Ba2ZnIrO6 [Fm-3m]; r2SCAN meta-GGA; C11 195 GPa; C12 113 GPa; C44 83.9 GPa
potassium nickel chloride (K₂NiCl₄) [I4/mmm, no. 139]; r²SCAN+U+rVV10; C11 59.7 GPa; C12 13.2 GPa; C13 17.0 GPa; C33 57.6 GPa; C44 7.5 GPa; C66 17.9 GPa
Y3ScSn2C [Immm]; r2SCAN meta-GGA; C11 163 GPa; C12 33.1 GPa; C13 36.4 GPa; C22 175 GPa; C23 25.3 GPa; C33 157 GPa
Ca2CuIn [P4/mmm]; r2SCAN meta-GGA; C11 63.0 GPa; C12 18.3 GPa; C13 34.5 GPa; C33 58.4 GPa; C44 33.3 GPa; C66 25.8 GPa
MoNCl3 [P-1]; r²SCAN+rVV10; C44 11.1 GPa; C55 9.2 GPa; C66 7.2 GPa; C14 1.4 GPa; C15 -0.3 GPa; C16 0.3 GPa
NbPd5Pt6 [Immm]; r2SCAN meta-GGA; C44 97.3 GPa; C55 113 GPa; C66 92.3 GPa
BaSr2O3 [Immm]; r2SCAN meta-GGA; C11 151 GPa; C12 47.8 GPa; C13 56.9 GPa; C22 160 GPa; C23 50.5 GPa; C33 152 GPa
manganese iron phosphide (MnFeP₂) [Pmc2₁, no. 26]; r2SCAN meta-GGA; C44 154 GPa; C55 147 GPa; C66 134 GPa
intermetallic FeCo₃ [Imma, no. 74]; r2SCAN meta-GGA; C44 66.7 GPa; C55 154 GPa; C66 155 GPa
CuAlTeSe [Cc]; r2SCAN meta-GGA; C46 -1.0 GPa
scandium tin telluride (Sc₂SnTe₄) [C2/m, no. 12]; r²SCAN+rVV10; C44 20.2 GPa; C55 19.9 GPa; C66 24.4 GPa; C15 -0.2 GPa; C25 -1.1 GPa; C35 1.5 GPa
MgMn2S4 [P2/m]; r2SCAN meta-GGA; C11 89.7 GPa; C12 29.8 GPa; C13 3.5 GPa; C22 150 GPa; C23 31.2 GPa; C33 70.0 GPa
L12 ZrIr₃ [Pm3̄m, no. 221]; r2SCAN meta-GGA; C11 441 GPa; C12 215 GPa; C44 214 GPa
ZrCoSi2 [Immm]; r2SCAN meta-GGA; C11 295 GPa; C12 77.7 GPa; C13 135 GPa; C22 348 GPa; C23 85.7 GPa; C33 273 GPa
intermetallic La₃Fe₂ [C2/m, no. 12]; r2SCAN meta-GGA; C46 -2.5 GPa
intermetallic Sr₂PtIn₂ [C2/m, no. 12]; r2SCAN meta-GGA; C11 56.6 GPa; C12 34.2 GPa; C13 26.7 GPa; C22 56.5 GPa; C23 41.8 GPa; C33 77.1 GPa
NaV(HPO₄)₂ [C2/c, no. 15]; r²SCAN+U; C44 22.9 GPa; C55 31.2 GPa; C66 61.1 GPa; C15 3.5 GPa; C25 0.5 GPa; C35 0.4 GPa
CuH [P63mc]; r2SCAN meta-GGA; C11 167 GPa; C12 94.8 GPa; C13 94.4 GPa; C33 167 GPa; C44 37.3 GPa
copper tin sulfide (Cu₂SnS₃) [Cc, no. 9]; r2SCAN meta-GGA; C11 125 GPa; C12 54.2 GPa; C13 47.3 GPa; C22 122 GPa; C23 47.6 GPa; C33 127 GPa
hafnium titanium oxide (HfTiO₄) [P1, no. 1]; r2SCAN meta-GGA; C45 -1.0 GPa; C46 -14.2 GPa; C56 -1.5 GPa
CuSbS2 [Pnma]; r²SCAN+rVV10 (remark: elastically unstable); C11 30.0 GPa; C12 22.3 GPa; C13 23.5 GPa; C22 93.4 GPa; C23 21.4 GPa; C33 61.5 GPa
Mg5InSn4 [P4/mmm]; r2SCAN meta-GGA (remark: elastically unstable); C11 33.1 GPa; C12 64.5 GPa; C13 48.5 GPa; C33 51.7 GPa; C44 9.2 GPa; C66 13.4 GPa
intermetallic Sc₂ZrZn₅ [I4/mmm, no. 139]; r2SCAN meta-GGA; C11 157 GPa; C12 38.4 GPa; C13 82.9 GPa; C33 114 GPa; C44 60.6 GPa; C66 27.1 GPa
Sc4Rh3Ga [P4/mmm]; r2SCAN meta-GGA; C11 202 GPa; C12 94.9 GPa; C13 96.1 GPa; C33 172 GPa; C44 60.2 GPa; C66 59.9 GPa